With r2SCAN+rVV10, we obtain for β-glycine (C2H5O2N) [P21] a nearest neighbours (H–N) of 1.03 Å, a nearest neighbours (C–H) of 1.09 Å and a nearest neighbours (C–O) of 1.26 Å.

Calculations on K2CeBiS4 [P2/m] with r2SCAN+rVV10 yield a nearest neighbours (Bi–S) of 2.84 Å, a nearest neighbours (Ce–S) of 2.86 Å and a nearest neighbours (K–S) of 3.18 Å.

Calculations on triclinic C7H10NO5P [P-1] with r2SCAN+rVV10 yield a nearest neighbours (P–O) of 1.51 Å.

With r2SCAN+rVV10, we obtain for Ag3NbCl8 [C222] a nearest neighbours (Nb–Cl) of 2.33 Å and a nearest neighbours (Ag–Cl) of 2.44 Å.

Calculations on MgPd2PtB [P4/mmm] with r²SCAN yield a nearest neighbours (Pt–B) of 2.06 Å, a nearest neighbours (Pd–B) of 2.09 Å and a nearest neighbours (Mg–Pd) of 2.94 Å.

Calculations on tetragonal YPtAu [I4mm] with r²SCAN yield a nearest neighbours (Y–Au) of 2.93 Å and a nearest neighbours (Pt–Au) of 2.94 Å.

With r²SCAN, we obtain for cubic MnRuIrSi [F-43m] a nearest neighbours (Mn–Ir) of 2.57 Å, a nearest neighbours (Mn–Ru) of 2.57 Å and a nearest neighbours (Ru–Si) of 2.57 Å.

Calculations on rhombohedral LaCoH6 [R-3m] with r²SCAN yield a nearest neighbours (Co–H) of 1.52 Å and a nearest neighbours (La–H) of 2.51 Å.